At the MS2 level, CsCl-type AlPt shows a cell volume V (2 atoms) of 28.54 Å³.

At the GGA-PBEsol level, LuAgS2 [I41/amd] shows a unit-cell volume (16 atoms) of 322.4 Å³.

At the r²SCAN level, LaPdGe2Si [I4mm] shows a volume of the unit cell (10 atoms) of 195.7 Å³ and a volume per atom of 19.57 Å³.

At the PET-OMat-S (machine-learned potential) level, NaAgB2S4 [I422] shows a volume of the unit cell of 264.4 Å³ and a number of atoms in the cell of 16.

According to r2SCAN+rVV10, MnP-type RhSb has a volume of the unit cell of 147.8 Å³ and a number of formula units Z of 4.

According to GGA-PBEsol, Be2K2AsP [P-6m2] has a unit cell volume of 127.8 Å³ and a number of formula units Z of 1.

At the GGA-PBE level, Nb2O5 [I4/mmm] shows a cell volume of 269.6 Å³, a number of atoms in the cell of 14 and a volume per atom of 19.25 Å³.

At the r²SCAN level, Pd3ScZn2 [P4/mmm] shows a cell volume (Z = 1) of 91.73 Å³.

According to r²SCAN, MoNbAl6 [Cmmm] has a unit cell volume of 244.9 Å³ and a number of atoms in the cell of 16.

At the MACE-MPA-0 (machine-learned potential) level, 2H-CuGaO2 [P63/mmc] shows a unit cell volume of 91.81 Å³ and a number of formula units Z of 2.

According to GGA-PBEsol, Ga2ZnIr2Mg [P-3m1] has a conventional cell volume of 85.91 Å³, a number of atoms in the cell of 6 and a volume per atom of 14.32 Å³.

According to DFT-LDA, LiYO2 [R-3m] has a volume of the conventional unit cell (hexagonal axes) of 173.2 Å³ and a number of atoms in the cell of 12.

At the r²SCAN level, RbCO2N5 [Cc] shows a volume of the conventional unit cell (36 atoms) of 545.4 Å³.

According to r2SCAN+rVV10, In2PbS4 [Pnma] has a unit cell volume of 621.9 Å³ and a number of atoms in the cell of 28.

According to vdW-DF-C09, Ni2ScSi2 [I4/mmm] has a volume of the conventional unit cell (Z = 2) of 137.2 Å³ and a volume per atom of 13.72 Å³.

At the PET-OMAD-S (machine-learned potential) level, antiperovskite Ca3NBi [Pm-3m] shows a unit cell volume of 113.6 Å³ and a number of formula units Z of 1.

According to PET-OMat-S+D3(BJ) (machine-learned potential), GaAlScN3 [P3m1] has a conventional cell volume of 58.00 Å³, a number of atoms in the cell of 6 and a volume per atom of 9.666 Å³.

At the SevenNet-0 (machine-learned potential) level, TaO2 [P2_1/c] shows a cell volume of 142.9 Å³ and a number of formula units Z of 4.

According to GGA-PBEsol, Ni2ZrSi2 [Fmmm] has a unit-cell volume of 268.5 Å³ and a number of formula units Z of 4.

At the GGA-PBE level, Heusler LiPd2Ge [Fm-3m] shows a unit cell volume of 224.8 Å³, a number of formula units Z of 4 and a volume per atom of 14.05 Å³.

At the MACE-MPA-0 (machine-learned potential) level, Na2Sr2AsPO8 [Amm2] shows a cell volume (28 atoms) of 424.3 Å³ and a volume per atom of 15.16 Å³.

According to r²SCAN, V2AgTlO6 [C2/c] has a cell volume V (40 atoms) of 621.2 Å³.

At the GGA-PBEsol level, delafossite LaCuO2 [R-3m] shows a conventional cell volume (hexagonal axes, Z = 3) of 212.2 Å³ and a volume per atom of 17.68 Å³.

At the GGA-PBE level, NiIr2Fe [P4/mmm] (remark: not the ground state) shows a volume of the conventional unit cell (4 atoms) of 51.43 Å³.

According to r²SCAN, GaCd3Cu8GdGe3Te4Se12 [Pm] has a unit cell volume of 781.1 Å³ and a number of atoms in the cell of 32.

According to r²SCAN, Hf2PN2 [P63/mmc] has a unit cell volume of 144.8 Å³ and a number of atoms in the cell of 10.

At the r²SCAN level, ZnTi4C2As [P-6m2] shows a unit-cell volume of 108.0 Å³ and a number of atoms in the cell of 8.

According to HSE, Ti2Co2NiAl [P2/m] has a unit cell volume of 75.17 Å³ and a number of formula units Z of 1.

According to GGA-PBEsol, Co2NiSi2 [Pmma] has a cell volume of 112.4 Å³ and a number of atoms in the cell of 10.

According to r²SCAN, CaNaBO3 [P6_3/mmc] has a unit-cell volume (12 atoms) of 155.3 Å³.

At the r²SCAN level, Au4K5O8F [P4/m] shows a cell volume V of 286.2 Å³ and a number of formula units Z of 1.

At the GGA-PBEsol level, Ca3Ba [Fm-3m] shows a unit cell volume of 704.9 Å³ and a number of formula units Z of 4.